Calculated properties

rock-salt BiSc by r2SCAN → width of the hyperbolic range of photon energy 0.00 eV, chroma C* 1, lightness L* 74, redness a* 1, yellowness b* -1, least plasma energy over polarisations 2.49 eV
RhAgF4 [#14] by HSE06 → computed widest gap near the Fermi level 2.495 eV, computed gap between filled and empty levels 2.495 eV
C8H6ClNO3 [#78] by r2SCAN+rVV10 → energy of formation -0.2 eV per atom
NbNi4 [I4/m] by r2SCAN → volume 12 Å³ per atom
Mo(100)/1L-α-In2Se3 (octahedral In down) contact by r2SCAN+rVV10 with HSE06 band edges (remark: the sheet didn't stay whole; this method failed a lab check: a barrier's change between two contacts, against spectra) → electron barrier 0.08 eV, hole barrier 1.458 eV
ordered TiFeRhIn0.5Ga0.5 [#115] by r2SCAN → shear modulus 64.8 GPa, Young's modulus 171 GPa, Poisson ratio 0.32, density 8.58 g/cm³, hydrostatic bulk modulus 159 GPa, universal anisotropy index 1.1
non-crystalline zirconium tantalum hafnium oxide (Ta/(Zr+Ta+Hf) = 0.42, Hf/(Zr+Ta+Hf) = 0.1) by r2SCAN+rVV10 (remark: a learned potential made the glass) → electronic dielectric constant 4.68, static dielectric constant 24.6
ordered MgS0.2Se0.8 [#71] by WC (remark: doubtful) → mean electron mass 0.30 electron masses
Zn3Cd2BeTe6 [#156] by PBEsol → energy of formation -0.3 eV per atom
MgHf2N2 [P-3m1] by vdW-DF-cx → computed band gap 0.0 eV
FeSbO4 [#65] by r2SCAN+U → elastic constant (C11) 498 GPa, elastic constant (C12) 27.5 GPa, elastic constant (C13) 148 GPa, elastic constant (C22) 314 GPa, elastic constant (C23) 144 GPa, elastic constant (C33) 450 GPa
Sn3AlTi12 [#47] by r2SCAN → computed band gap 0.0 eV
YGeSe [#129] by r2SCAN → reflectance (450 nm) 26 %, reflectance (550 nm) 49 %, reflectance (633 nm) 57 %, reflectance (650 nm) 58 %
ReLaNa2N4 [#31] by r2SCAN → mean electron mass 2.40 electron masses
MgSb4Se7 [#12] by HSE06 with spin–orbit coupling → undoped conductivity over relaxation time (third, 300 K) 4.2e-06 ×10¹⁸ per Ω m s, undoped conductivity over relaxation time (third, 600 K) 0.0038 ×10¹⁸ per Ω m s, undoped conductivity over relaxation time (third, 900 K) 0.046 ×10¹⁸ per Ω m s
MnP2O6 [#15], absolute temperature 300 K by r2SCAN+U → median speed (heat carriers along the worst direction) 2.0 km/s, median lifetime (heat carriers along the worst direction) 7.3 ps